Calculated properties

K<sub>2</sub>TaNbO<sub>6</sub> in R3m | HSE06 (remark: doubtful) | hole effective mass (harmonic mean over directions): 1.345 m_0
Sr<sub>2</sub>YO<sub>3</sub>F in P4/nmm | GGA-PBEsol | hole effective mass (harmonic mean over directions): 1.067 m_0
LiLa<sub>2</sub>AuO<sub>2</sub>S<sub>2</sub> in P-4m2 | TM | hole effective mass (harmonic mean over directions): 0.635 m_0
Pb<sub>2</sub>ScBiO<sub>6</sub> in Fm-3m, same cell size and shape as Ba<sub>2</sub>ScBiO<sub>6</sub> | AK13 (remark: doubtful) | hole effective mass (harmonic mean over directions): 1.870 m_0